formula & symmetry & method & volume of the conventional unit cell [Å³] & number of atoms in the cell \\
\hline
monoclinic In5P2As2Sb & No. 8 & r2SCAN & 571.0 & 20 \\